Calculated properties

Formula & Space group & Theory & Average distance from the In site to its first coordination shell [Å] \\
\hline
In₂O₃ (indium(III) oxide) & C2/m & r2SCAN & 2.255 \\